Simulation summary

## amorphous Si0.62B0.22Zr0.16O1.89
r2SCAN results
remark: a learned potential made the glass
static dielectric constant: 5.37